formula; space group; method; result
InSiPS₂; P6₃/mmc; r2SCAN+rVV10; cell volume V (Z = 2) 199.3 Å³
SrFePuN3; P21/m; DFT-r2SCAN; cell volume V (12 atoms) 191.5 Å³
AgNb₈; I4/mmm; HISS; "cell volume V 321.2 Å³; number of atoms in the cell 18; volume per atom 17.85 Å³"
full-Heusler FeCo₂Ge; -; DFT-r2SCAN; "cell volume V 185.4 Å³; number of formula units Z 4; volume per atom 11.59 Å³"
SnCo₂Zr₂; Cmmm; MACE-MPA-0 (machine-learned potential); "cell volume V 177.5 Å³; number of atoms in the cell 10"
NdSF; P4/nmm; DFT-r2SCAN; "cell volume V (Z = 2) 108.0 Å³; volume per atom 18.00 Å³"
ZnAu₈Ge₂; C2/m; DFT-r2SCAN; "cell volume V 412.1 Å³; number of formula units Z 2"
PtPdSr₂As₂; Pc; DFT-r2SCAN; cell volume V (Z = 2) 279.4 Å³
D022 TaAl3; I4/mmm; DFT (LDA); "cell volume V 122.3 Å³; number of formula units Z 2; volume per atom 15.29 Å³"
ordered Si₀.₅Ge₀.₅; Imm2; MACE-MPA-0 (machine-learned potential); cell volume V (12 atoms) 260.6 Å³
LiPdV₂; P4/mmm; DFT-HSE06; cell volume V (Z = 1) 52.06 Å³
Ba6ZnIn5; Cmmm; DFT-r2SCAN; "cell volume V 914.4 Å³; number of formula units Z 2"
CsCl-type GaRu; -; rev-vdW-DF2; cell volume V (2 atoms) 27.36 Å³
ordered BaSe₀.₈Te₀.₂; Immm; PET-OMAD-S (machine-learned potential); "cell volume V 732.1 Å³; number of atoms in the cell 20"
AuIr₄La₈; R3̄m; DFT-r2SCAN; "cell volume V (hexagonal axes, Z = 3) 1307 Å³; volume per atom 33.51 Å³"
pyrite-type zinc disulfide; -; DFT-HSE06; "cell volume V 211.9 Å³; number of formula units Z 4"